Computed values

Within r2SCAN, Ca2Ni3GaGe4 [P-4m2] is found to have a quadrupole coupling size (Ga) of 10.5 MHz and a highest NQR line (Ga) of 5.27 MHz. Within r2SCAN, Ca3Dy2UN6 [C2/m] is found to have an electron density of states mass of 6.1 m_e, an effective density of conduction states at 300 K of 3.8e+20 per cm³ and a distance to the next conduction band of 0.30 eV.